monoclinic CoPd2Te4 (cobalt palladium telluride) in C2/m, no. 12 by r²SCAN -> n(Co 3d) per atom summed over filled states 7.9, occupied Co 3d band centre relative to EF -2.25 eV, n(Pd 4d) per atom summed over filled states 9.2, occupied Pd 4d band centre relative to EF -3.56 eV, n(Te 5s) per atom summed over filled states 1.9, occupied Te 5s band centre relative to EF -11.91 eV
Sr2YPaN4 in P2/m by r²SCAN -> n(Y 4d) per atom summed over filled states 1.5, VBM-referenced center of mass of the occupied Y 4d partial DOS -1.82 eV, n(Pa 6d) per atom summed over filled states 2.0, VBM-referenced center of mass of the occupied Pa 6d partial DOS -2.32 eV, n(Pa 5f) per atom summed over filled states 1.6, VBM-referenced center of mass of the occupied Pa 5f partial DOS -1.24 eV
CsLaCdPo3 in Cmcm by r²SCAN+rVV10 -> n(Cs 5p) per atom summed over filled states 6.0, VBM-referenced center of mass of the occupied Cs 5p partial DOS -8.62 eV, n(La 5d) per atom summed over filled states 1.9, VBM-referenced center of mass of the occupied La 5d partial DOS -2.05 eV, n(La 4f) per atom summed over filled states 0.2, VBM-referenced center of mass of the occupied La 4f partial DOS -0.81 eV
orthorhombic MgScGaO4 (magnesium scandium gallium oxide) in Imma, no. 74 by r²SCAN -> n(Sc 3d) per atom summed over filled states 1.2, VBM-referenced center of mass of the occupied Sc 3d partial DOS -2.51 eV, n(Ga 4s) per atom summed over filled states 0.5, VBM-referenced center of mass of the occupied Ga 4s partial DOS -5.28 eV, n(Ga 4p) per atom summed over filled states 0.8, VBM-referenced center of mass of the occupied Ga 4p partial DOS -3.17 eV
tetragonal CdIn2GeN4 in I-42m, no. 121 by r²SCAN -> n(Ge 4s) per atom summed over filled states 0.9, VBM-referenced center of mass of the occupied Ge 4s partial DOS -10.20 eV, n(Ge 4p) per atom summed over filled states 1.2, VBM-referenced center of mass of the occupied Ge 4p partial DOS -3.74 eV, n(N 2p) per atom summed over filled states 4.3, VBM-referenced center of mass of the occupied N 2p partial DOS -2.43 eV
hexagonal intermetallic Ag6SnBi in P-6m2, no. 187 by r²SCAN -> n(Ag 4d) per atom summed over filled states 9.8, occupied Ag 4d band centre relative to EF -4.99 eV, n(Sn 5s) per atom summed over filled states 1.7, occupied Sn 5s band centre relative to EF -7.39 eV, n(Sn 5p) per atom summed over filled states 3.2, occupied Sn 5p band centre relative to EF -3.12 eV
rhombohedral NaAc2USe6 (sodium actinium uranium selenide) in R3, no. 146 by r²SCAN+rVV10 -> n(Ac 6d) per atom summed over filled states 1.7, n(Ac 5f) per atom summed over filled states 0.4, VBM-referenced center of mass of the occupied Ac 5f partial DOS -2.54 eV, n(U 6d) per atom summed over filled states 2.6, n(U 5f) per atom summed over filled states 2.8, VBM-referenced center of mass of the occupied U 5f partial DOS -0.60 eV
tetragonal intermetallic Ni2FeGa in P4/mmm, no. 123 by r²SCAN -> n(Ni 3d) per atom summed over filled states 8.8, occupied Ni 3d band centre relative to EF -2.51 eV, n(Fe 3d) per atom summed over filled states 6.6, occupied Fe 3d band centre relative to EF -3.39 eV, n(Ga 4s) per atom summed over filled states 1.3, occupied Ga 4s band centre relative to EF -7.62 eV
Sr3Pd3Ga in C2/m by r²SCAN -> n(Pd 4d) per atom summed over filled states 9.6, occupied Pd 4d band centre relative to EF -2.81 eV, n(Ga 4s) per atom summed over filled states 1.5, occupied Ga 4s band centre relative to EF -6.19 eV, n(Ga 4p) per atom summed over filled states 2.3, occupied Ga 4p band centre relative to EF -2.52 eV
monoclinic Mo2O3(PO4)2 in P21/m, no. 11 by r²SCAN -> n(Mo 4d) per atom summed over filled states 3.3, VBM-referenced center of mass of the occupied Mo 4d partial DOS -4.46 eV, n(P 3p) per atom summed over filled states 1.0, VBM-referenced center of mass of the occupied P 3p partial DOS -5.16 eV, n(O 2p) per atom summed over filled states 4.8, VBM-referenced center of mass of the occupied O 2p partial DOS -2.83 eV
trigonal intermetallic Sc2Pd3Sn in P-3m1, no. 164 by r²SCAN -> n(Sn 5p) per atom summed over filled states 3.1, occupied Sn 5p band centre relative to EF -3.33 eV
Cs3AcAs2O6 in P-3m1 by r²SCAN -> n(Cs 5p) per atom summed over filled states 5.9, VBM-referenced center of mass of the occupied Cs 5p partial DOS -7.68 eV, n(Ac 6d) per atom summed over filled states 1.3, VBM-referenced center of mass of the occupied Ac 6d partial DOS -3.48 eV, n(Ac 5f) per atom summed over filled states 0.5, VBM-referenced center of mass of the occupied Ac 5f partial DOS -2.69 eV
Ni5Al3Si2 in Cmcm by r²SCAN -> n(Ni 3d) per atom summed over filled states 8.9, occupied Ni 3d band centre relative to EF -2.54 eV, n(Al 3p) per atom summed over filled states 2.3, occupied Al 3p band centre relative to EF -4.43 eV, n(Si 3p) per atom summed over filled states 3.0, occupied Si 3p band centre relative to EF -4.49 eV
monoclinic Li2PbSiSe2S2 in C2, no. 5 by r²SCAN -> n(Pb 6s) per atom summed over filled states 1.9, VBM-referenced center of mass of the occupied Pb 6s partial DOS -7.23 eV, n(Pb 6p) per atom summed over filled states 1.5, n(Si 3p) per atom summed over filled states 2.2, n(Se 4p) per atom summed over filled states 4.8, VBM-referenced center of mass of the occupied Se 4p partial DOS -1.91 eV
B2 YPd by r²SCAN -> n(Y 4d) per atom summed over filled states 2.0, occupied Y 4d band centre relative to EF -2.46 eV, n(Pd 4d) per atom summed over filled states 9.3, occupied Pd 4d band centre relative to EF -3.44 eV
orthorhombic Pr2ZrS5 (praseodymium zirconium sulfide) in Pnma, no. 62 by r²SCAN -> n(Pr 5d) per atom summed over filled states 1.8, n(Zr 4d) per atom summed over filled states 2.5, n(S 3p) per atom summed over filled states 4.7, VBM-referenced center of mass of the occupied S 3p partial DOS -2.45 eV
super-tetragonal BiFeO3 by r²SCAN+U -> n(Bi 6s) per atom summed over filled states 1.8, VBM-referenced center of mass of the occupied Bi 6s partial DOS -8.66 eV, n(Bi 6p) per atom summed over filled states 1.3, VBM-referenced center of mass of the occupied Bi 6p partial DOS -3.64 eV, n(Fe 3d) per atom summed over filled states 5.7, VBM-referenced center of mass of the occupied Fe 3d partial DOS -5.24 eV
orthorhombic Bi3PtO7 (bismuth platinum oxide) in C2221, no. 20 by r²SCAN -> n(Bi 6s) per atom summed over filled states 1.8, occupied Bi 6s band centre relative to EF -8.98 eV, n(Bi 6p) per atom summed over filled states 1.3, occupied Bi 6p band centre relative to EF -4.56 eV, n(Pt 5d) per atom summed over filled states 7.5, occupied Pt 5d band centre relative to EF -4.44 eV
rhombohedral Cs2Tl3AgF12 (cesium thallium silver fluoride) in R-3m, no. 166 by r²SCAN -> n(Cs 5p) per atom summed over filled states 6.0, VBM-referenced center of mass of the occupied Cs 5p partial DOS -6.85 eV, n(Tl 6s) per atom summed over filled states 0.6, VBM-referenced center of mass of the occupied Tl 6s partial DOS -6.58 eV, n(Tl 6p) per atom summed over filled states 0.5, VBM-referenced center of mass of the occupied Tl 6p partial DOS -4.44 eV
trigonal Ta3TeI4Cl3 in P3m1, no. 156 by r²SCAN+rVV10 -> n(Ta 5d) per atom summed over filled states 3.8, VBM-referenced center of mass of the occupied Ta 5d partial DOS -2.38 eV, n(Te 5s) per atom summed over filled states 1.8, VBM-referenced center of mass of the occupied Te 5s partial DOS -10.85 eV, n(Te 5p) per atom summed over filled states 4.1, VBM-referenced center of mass of the occupied Te 5p partial DOS -2.51 eV
Cs3LuSb2O6 in P-3m1 by r²SCAN -> n(Cs 5p) per atom summed over filled states 5.9, VBM-referenced center of mass of the occupied Cs 5p partial DOS -7.45 eV, n(Lu 5d) per atom summed over filled states 1.3, VBM-referenced center of mass of the occupied Lu 5d partial DOS -3.00 eV, n(Lu 4f) per atom summed over filled states 14, VBM-referenced center of mass of the occupied Lu 4f partial DOS -2.48 eV
tetragonal intermetallic Sr2MgAu3Sn4 in P-4m2, no. 115 by r²SCAN -> n(Au 5d) per atom summed over filled states 9.7, occupied Au 5d band centre relative to EF -4.93 eV, n(Sn 5s) per atom summed over filled states 1.6, occupied Sn 5s band centre relative to EF -7.36 eV, n(Sn 5p) per atom summed over filled states 3.4, occupied Sn 5p band centre relative to EF -2.70 eV
cubic Cs2CaPuCl6 (cesium calcium plutonium chloride) in Fm-3m, no. 225 by r²SCAN+U -> n(Cl 3p) per atom summed over filled states 5.6, VBM-referenced center of mass of the occupied Cl 3p partial DOS -5.81 eV
Y2Cr2C3 in C2/m by r²SCAN -> n(Y 4d) per atom summed over filled states 2.0, n(Cr 3d) per atom summed over filled states 5.0, occupied Cr 3d band centre relative to EF -2.76 eV, n(C 2p) per atom summed over filled states 3.2, occupied C 2p band centre relative to EF -3.59 eV